DFT results

Ga3AlN2SbP (space group No. 8) by DFT-PBEsol -> B0 96 GPa
BaSrYTaO6 (space group Pc) by DFT-r2SCAN -> B0 146 GPa